Simulation summary

DFT-PBEsol run on Au1 La1 Pd2 (No. 160), on the lattice of LaAuCu2 finished: lowest Γ-point phonon frequency excluding acoustic modes (imaginary reported as negative) = 51.20 cm⁻¹
HSEsol+SOC run on Ge1 I1 La1 (No. 164), freestanding sheet, 2 layers finished: calculated energy band gap = 0.00 eV
DFT-HSE06 run on Hg1 O6 Pt1 Sr3 (No. 167) finished: calculated energy band gap = 2.49 eV
DFT-r2SCAN run on Ga3 Ir1 (No. 63) finished: D(EF) = 0.30 per eV per atom
r2SCAN with spin–orbit coupling run on Ag1 Cu2 P1 S4 (No. 31), hole-type charge carriers finished: thermopower at 600 K for a doping level of 1e+18 cm⁻³ = 597 μV/K, thermopower at 600 K for a doping level of 1e+19 cm⁻³ = 400 μV/K, thermopower at 600 K for a doping level of 1e+20 cm⁻³ = 221 μV/K, thermopower at 600 K for a doping level of 1e+21 cm⁻³ = 116 μV/K
a dielectric-dependent hybrid with spin–orbit coupling run on SrSn0.5Ti0.5O3/SrSnO3 heterostructure on a (001) PrScO3 substrate (remark: this method failed a lab check: barrier for electrons) finished: CBO (second layer relative to the first layer) = -1.105 eV
DFT-r2SCAN run on Y6As2P3Te (C2/m) finished: total DOS at the Fermi energy calculated with SOC = 0.17 per eV per atom
DFT-HSE06 run on Cu2 Mg1 S2 Si1 Te2 (No. 42) finished: formation energy from the elements = -0.57 eV per atom
DFT-r2SCAN run on Au1 O6 Y3 (No. 2) finished: K0 = 154 GPa
DFT-r2SCAN run on Cu3 Pt2 Zn6 (No. 1) finished: CIE L* = 84, color coordinate a* = 4, b* (CIELAB color) = 10, C* = 11
DFT-r2SCAN run on Pd1 Pt1 Se2 (121) (No. 84) finished: surface energy σ = 0.77 J m-2
r2SCAN+rVV10 run on Er1 H1 O1 Se1 (No. 129) finished: formation energy from the elements = -2.20 eV per atom